orthorhombic Ga4La3 [Immm, No. 71] by r2SCAN meta-GGA -> bulk modulus B0 56 GPa
hexagonal FeHfP [P-62m, No. 189] by r2SCAN meta-GGA -> density of states at the Fermi energy 0.28 per eV per atom
monoclinic V3Te4 [C2/m, No. 12], applied [100]–[010] shear of +3% by DFT (PBEsol) -> theoretical VBM–CBM gap 0.00 eV
double perovskite NbScBa2O6 by r2SCAN meta-GGA -> minimum niobium–oxygen bond distance d_min 2.00 Å, minimum scandium–oxygen bond distance d_min 2.12 Å, minimum barium–oxygen bond distance d_min 2.91 Å
tetragonal magnesium germanium nitride [I-42d, No. 122], point defect Gd_Mg by r²SCAN with HSE06 band edges (remark: 4f levels left out) -> E(+1/0) - E_VBM 3.91 eV, E_CBM - E(+1/0) 0.05 eV
rhombohedral IrMgSr3O6 [R-3c, No. 167] by HSE06 hybrid DFT -> largest sphere-integrated Ir moment magnitude 0.51 Bohr magnetons
trigonal Ba2(SO4)2·H2O [P3_1, No. 144] by r2SCAN meta-GGA -> ρ_calc 3.72 g/cm3, energy of cohesion 4.79 eV per atom
Na2Ge(OH)6 [R-3] by r2SCAN meta-GGA -> non-SOC r2SCAN band gap 5.04 eV
tetragonal Hf2SrKO6 [P4/mmm, No. 123], keeping the KSrNb2O6 lattice by HSE06 hybrid DFT -> theoretical VBM–CBM gap 0.00 eV
tetragonal ZnAgAu2 [P4/mmm, No. 123] by PET-OMAD-S (machine-learned potential) -> c44 47.87 GPa, νH 0.407, polycrystalline longitudinal sound velocity 3.370 km/s, S-wave velocity of the polycrystalline material 1.332 km/s, Debye temperature derived from elastic moduli 178.3 K
monoclinic ordered Cd0.125Zn0.875S0.75Te0.25 [Cm, No. 8], point defect Li_i×, 32 atoms per supercell, pure elements as reference by r²SCAN+SOC (remark: doubtful: it includes the strain energy of another functional's geometry) -> formation enthalpy 0.67 eV
tetragonal Zn8Pd4Sr [I4/mmm, No. 139] by r2SCAN meta-GGA -> number of electrons in occupied 4d states per Pd atom 9.6, centre of gravity of the occupied Pd 4d states with respect to the Fermi energy -3.42 eV, number of electrons in occupied 3d states per Zn atom 10, centre of gravity of the occupied Zn 3d states with respect to the Fermi energy -7.54 eV
monoclinic Ac2CeCs3Te6 [C2/m, No. 12] by r²SCAN+rVV10 -> me* 32.00 m0
monoclinic ordered Cd0.25Zn0.75WSe4 [P2, No. 3] by HSE06 hybrid DFT -> theoretical VBM–CBM gap 0.00 eV
Ni4In3Bi3 [Pm], Mn substituting for Ni (site 3 of 4), 12.5% Mn by r2SCAN meta-GGA -> DOS near EF (about ±0.4 eV) 0.554 states/eV per atom, spin polarisation near the Fermi level -5.93 %, net spin magnetic moment per cell 3.869 Bohr magnetons, maximum local spin moment 3.790 Bohr magnetons
rhombohedral TbTlS2 [R-3m, No. 166], absolute temperature 300 K by r²SCAN+rVV10 -> 50% thermal conductivity accumulation frequency at 100 nm grain size 83 cm⁻¹, 90% thermal conductivity accumulation frequency at 100 nm grain size 188 cm⁻¹
Fm-3m BaF2(111) on P63/mmc InSe(0001) by r²SCAN+rVV10 with HSE06 band edges -> valence band offset ΔEv (positive if lower in the substrate) -3.19 eV, conduction band offset ΔEc (positive if lower in the substrate) 4.52 eV
CuFeCm2O6 [P21/c] by r²SCAN+U -> magnetic moment at the Cu site -0.90 Bohr magnetons, magnetic moment at the Fe site 3.79 Bohr magnetons
ErNi2B2 [C2/c] by r2SCAN meta-GGA -> absolute value of the nuclear quadrupole coupling constant of boron 0.832 MHz, highest NQR transition frequency for B 0.439 MHz
Ca2MgPt2Sn3 [Cm] by r2SCAN meta-GGA -> E_f -0.82 eV per atom
Zr5Al3N [P63/mcm] by r2SCAN meta-GGA -> average second-order on-site IFC of Zr atoms 155 N/m, average second-order on-site IFC of Al atoms 116 N/m, average second-order on-site IFC of N atoms 157 N/m
SrMgZnAl2 [Imm2] by r2SCAN meta-GGA -> mean Bader basin volume V_Bader of Sr 20.2 Å3, mean Bader basin volume V_Bader of Mg 8.0 Å3, mean Bader basin volume V_Bader of Zn 30.9 Å3, mean Bader basin volume V_Bader of Al 27.3 Å3
tetragonal SnInSc2 [P4/mmm, No. 123] by r2SCAN meta-GGA -> number of electrons in occupied 3d states per Sc atom 1.9, centre of gravity of the occupied Sc 3d states with respect to the Fermi energy -1.59 eV, number of electrons in occupied 5s states per In atom 1.2, centre of gravity of the occupied In 5s states with respect to the Fermi energy -5.96 eV, number of electrons in occupied 5p states per In atom 2.4, centre of gravity of the occupied In 5p states with respect to the Fermi energy -2.89 eV
tetragonal Al2AgAsSe2 [I-4m2, No. 119] by DFT (PBEsol) (remark: doubtful) -> one-third of the trace of the high-frequency dielectric tensor 8.087, direction-averaged n(0) 2.844